Simulation summary

Sc2Hf4In3N3 (space group C2/c) by r2SCAN meta-GGA -> 3d-projected electron count per Sc site in the occupied bands 1.8, Sc 3d-band center vs. EF (occupied states) -2.53 eV, 5d-projected electron count per Hf site in the occupied bands 2.7, Hf 5d-band center vs. EF (occupied states) -3.02 eV, 5s-projected electron count per In site in the occupied bands 1.1, In 5s-band center vs. EF (occupied states) -5.78 eV
Y₃Ag₂Zn₂ (space group C2/m) by r2SCAN meta-GGA -> 4d-projected electron count per Y site in the occupied bands 2.3, Y 4d-band center vs. EF (occupied states) -1.73 eV, 4d-projected electron count per Ag site in the occupied bands 9.7, Ag 4d-band center vs. EF (occupied states) -5.16 eV, 3d-projected electron count per Zn site in the occupied bands 9.9, Zn 3d-band center vs. EF (occupied states) -7.40 eV
ScFeGe (space group P4/nmm) by r2SCAN meta-GGA -> 4p-projected electron count per Ge site in the occupied bands 3.5, Ge 4p-band center vs. EF (occupied states) -2.93 eV
LiTlHPO3 (space group C2) by r2SCAN+rVV10 -> 3p-projected electron count per P site in the occupied bands 1.5, DOS-weighted average of E − E_VBM over occupied P 3p states -5.30 eV, 2p-projected electron count per O site in the occupied bands 5.1, DOS-weighted average of E − E_VBM over occupied O 2p states -2.68 eV
Co₃Sb₅As (space group P2/m) by r2SCAN meta-GGA -> 3d-projected electron count per Co site in the occupied bands 8.0, Co 3d-band center vs. EF (occupied states) -1.66 eV, 5s-projected electron count per Sb site in the occupied bands 1.7, Sb 5s-band center vs. EF (occupied states) -9.37 eV, 5p-projected electron count per Sb site in the occupied bands 3.3, Sb 5p-band center vs. EF (occupied states) -3.32 eV
BaCaSnSb₂ (space group Cmc2₁) by r2SCAN+rVV10 -> 5p-projected electron count per Ba site in the occupied bands 6.0, DOS-weighted average of E − E_VBM over occupied Ba 5p states -13.63 eV, 5s-projected electron count per Sn site in the occupied bands 1.8, DOS-weighted average of E − E_VBM over occupied Sn 5s states -6.61 eV, 5p-projected electron count per Sn site in the occupied bands 2.5, 5s-projected electron count per Sb site in the occupied bands 1.7
LaYPt (space group P4/nmm) by r2SCAN meta-GGA -> 5d-projected electron count per Pt site in the occupied bands 8.9, Pt 5d-band center vs. EF (occupied states) -3.54 eV
Pt₈Al₂₁ (space group I4₁/a) by r2SCAN meta-GGA -> 5d-projected electron count per Pt site in the occupied bands 9.0, Pt 5d-band center vs. EF (occupied states) -4.98 eV, 3p-projected electron count per Al site in the occupied bands 2.2, Al 3p-band center vs. EF (occupied states) -4.65 eV
SrSn₄Se₆ (space group P1) by r2SCAN+rVV10 -> 5s-projected electron count per Sn site in the occupied bands 1.7, DOS-weighted average of E − E_VBM over occupied Sn 5s states -6.11 eV, 5p-projected electron count per Sn site in the occupied bands 1.9, 4p-projected electron count per Se site in the occupied bands 4.6, DOS-weighted average of E − E_VBM over occupied Se 4p states -2.44 eV
Cr4O(PO4)2 (space group P21/c) by r2SCAN+U -> 3d-projected electron count per Cr site in the occupied bands 4.4, DOS-weighted average of E − E_VBM over occupied Cr 3d states -1.86 eV, 3p-projected electron count per P site in the occupied bands 1.1, DOS-weighted average of E − E_VBM over occupied P 3p states -8.09 eV, 2p-projected electron count per O site in the occupied bands 5.1, DOS-weighted average of E − E_VBM over occupied O 2p states -5.76 eV
Rb2KAg3Bi2 (space group R-3m) by r2SCAN+rVV10 -> 6s-projected electron count per Bi site in the occupied bands 1.8, DOS-weighted average of E − E_VBM over occupied Bi 6s states -9.93 eV, 6p-projected electron count per Bi site in the occupied bands 4.3, DOS-weighted average of E − E_VBM over occupied Bi 6p states -1.04 eV
La₄Sb₂AsSe (space group P2/m) by r2SCAN+rVV10 -> 5d-projected electron count per La site in the occupied bands 2.0, 4f-projected electron count per La site in the occupied bands 0.2, La 4f-band center vs. EF (occupied states) -1.98 eV, 5s-projected electron count per Sb site in the occupied bands 1.5, Sb 5s-band center vs. EF (occupied states) -9.01 eV, 5p-projected electron count per Sb site in the occupied bands 3.7